Rb2Hg3S4 (space group Ibam, No. 72), Hg_i, at the chemical potential limit most favorable to the defect by r²SCAN+rVV10 with HSE06 band edges (remark: further charges may be stable) => formation energy for EF in the middle of the band gap 1.68 eV